Calculated properties

| Compound | Space group | System | Method | Result |
|---|---|---|---|---|
| Sr2ZnO3 | #62 | negative charge carriers (e⁻) | HSE06 + spin-orbit coupling | Seebeck coefficient at 600 K (doping 1e+18 per cm³) -446 μV/K; Seebeck coefficient at 600 K (doping 1e+19 per cm³) -253 μV/K; Seebeck coefficient at 600 K (doping 1e+20 per cm³) -93 μV/K |
| BaSr(SeO3)2 | #148 | free holes | HSE06 + spin-orbit coupling | Seebeck coefficient at 600 K (doping 1e+18 per cm³) 709 μV/K; Seebeck coefficient at 600 K (doping 1e+19 per cm³) 511 μV/K; Seebeck coefficient at 600 K (doping 1e+20 per cm³) 314 μV/K; Seebeck coefficient at 600 K (doping 1e+21 per cm³) 131 μV/K |